| crystal | space group | case | theory | result |
|---|---|---|---|---|
| tetragonal Li₂MnP | P4/nmm, tetragonal | - | r²SCAN | maximum local moment m_max 3.48 Bohr magnetons; μ_0M_s 0.00 T; magnitude of the spin polarisation of the Fermi-level density of states 0.0 %; energy advantage of parallel spin alignment over the best alternative arrangement -331 meV per magnetic atom |
| LuNiSb | F-43m | on the lattice of TiNiSb | LDA | largest single-site spin moment (m_max) 0.000 Bohr magnetons |